Compound; Space group; Functional; Result
TiOs2Ge; No. 225; DFT-PBEsol; lowest zone-centre optic mode frequency (negative when imaginary) 184.4 cm⁻¹
Ba8RhPt2Zn; No. 10; DFT-r2SCAN; "3d-projected electron count per Zn site in the occupied bands 10; mean energy of the filled zinc 3d states measured from the Fermi level -7.51 eV"